{"compound": "BaMg", "space_group": "#74", "method": "DFT (r2SCAN)", "hull distance [meV atom⁻¹]": 46, "cohesive energy [eV per atom]": 1.90, "N(EF) [per eV per atom]": 1.04, "Sommerfeld parameter γ from the bare DOS at EF [mJ/(mol K²)]": 4.90, "theoretical density [g/cm3]": 3.27}